DFT results

## CrSnO4 (P21/c), at 600 K
r2SCAN+U results
frequency below which heat is carried in 100 nm grains (50%): 102 cm-1
frequency below which heat is carried in 100 nm grains (90%): 313 cm-1

## Ba3HfZr2O9 (P-3m1), at 300 K
r²SCAN results
frequency below which heat is carried (50%): 100 cm-1
frequency below which heat is carried (90%): 291 cm-1

## amorphous TiO2-La2O3 (molar ratio 93.6:6.4)
r2SCAN+rVV10 results
remark: a learned potential made the glass
density: 4.26 g/cm³

## SrPd3Li2 (P6/mmm, #191)
GGA-PBEsol results
formation energy: -0.48 eV per atom

## Li(NH3)I (Cmc21, #36)
r2SCAN+rVV10 results
bulk modulus: 14 GPa

## Ba2AgCuSe2F2 (P-4m2, #115)
r²SCAN results
formation energy: -2.24 eV per atom

## Ba3ScAl2O8 (C2/m, #12)
r²SCAN results
shear modulus: 59.7 GPa
Young's modulus: 150 GPa
Poisson ratio: 0.26
density: 5.05 g/cm³
hydrostatic bulk modulus: 103 GPa
universal anisotropy index: 0.55

## Ca2CdAs2 (Cmc21)
r2SCAN and r2SCAN+rVV10 results
remark: signs depend on the cell's orientation
ions' part of the Pockels coefficient (r33): 1.78 pm/V
ions' part of the Pockels coefficient (r51): -0.29 pm/V
ions' part of the Pockels coefficient (r23): 0.23 pm/V
ions' part of the Pockels coefficient (r13): 1.07 pm/V
ions' part of the Pockels coefficient (r42): -0.50 pm/V

## LaIr4Ga6 (P-6m2, #187)
r²SCAN results
permittivity at 633 nm (ε1): -4.3
permittivity at 633 nm (ε2): 22

## La6MgZn (I4/mmm)
r²SCAN results
bulk modulus: 31 GPa

## TiN (001)/ZnWO4 (010) (wolframite structure)
r2SCAN+rVV10 with HSE06 band edges results
electron barrier: 0.24 eV

## NiAu2ScO6 (C2/c, #15)
r2SCAN+U results
resistivity times mean free path along worst axis: 76.8 ×10⁻¹⁶ Ω m²
spin polarisation of current: 100 %

## K3HoSi2O7 (P63/mcm, #193)
r²SCAN results
field gradient Vzz (Si): 2.65 ×10²¹ V/m²
field gradient's asymmetry (Si): 0.18

## Ba2Pa2O7 (Fd-3m, #227)
r2SCAN+rVV10 results
density: 7.30 g/cm³
energy above competing phases: 48 meV/atom
cohesive energy: 7.15 eV/atom

## Sc4O3 (Pm-3m, #221)
r²SCAN results
volume: 12.7 Å³ per atom

## Cu2(OH)3Cl (C2/m, #12)
r²SCAN results
energy above hull: 6 meV/atom
cohesive energy: 3.65 eV/atom
density: 3.76 g/cm³
experimental value: Cu2(OH)3Cl (atacamite, Pnma): density 3.776 g/cm³

## La2Se3 (Pnma)
HSE results
calculated band gap: 1.32 eV
experimental value: La2Se3 (I-43d): band gap 2.3 eV

## (11-23)-oriented Ag2NbSbO6 surface (R-3, #148)
r²SCAN results
surface energy: 1.05 J/m²

## K3SrF7 (Cm, #8)
r²SCAN results
energy above hull: 82 meV/atom
cohesive energy: 3.68 eV/atom
density: 2.60 g/cm³

## Ba2AgAuP2 (P-6m2, #187)
r2SCAN+rVV10 results
bulk over shear modulus: 1.63
longitudinal sound speed: 4.06 km/s
transverse sound speed: 2.36 km/s
mean sound speed: 2.62 km/s
Debye temperature: 265 K
minimum lattice thermal conductivity: 0.56 W/(m K)

## TiNbO4 (I-4m2, #119), [001] axis strained uniaxially by +1%
HSE results
volume: 12.5 Å³ per atom

## HfSe3 (P21/m, #11)
r2SCAN with spin–orbit coupling results
remark: The undoped crystal's own electrons and holes change the coefficient by 10 μV/K or more up to 10¹⁹ per cm³ at 600 K and up to 10²⁰ at 900 K, and the second set's often at heavier doping and lower temperature too. Those values, of which some even have their sign reversed, hang on the gap, and on giving electrons and holes the same relaxation time. r2SCAN usually makes a gap too narrow. HSE06 gives these bands a gap of 0.79 eV
undoped Seebeck coefficient (third, 300 K): 19 μV/K
undoped Seebeck coefficient (third, 600 K): 94 μV/K
undoped Seebeck coefficient (third, 900 K): 112 μV/K

## Ti4Co2Al5 (P2/m, #10)
r²SCAN results
magnetic moment: 0.00 μB per atom

## emplectite (BiCuS2), Bi on the Cu site, defect formation energy minimized over growth conditions
r2SCAN+rVV10 with HSE06 band edges results
remark: further charges may be stable
formation energy with Fermi level in mid gap: 1.59 eV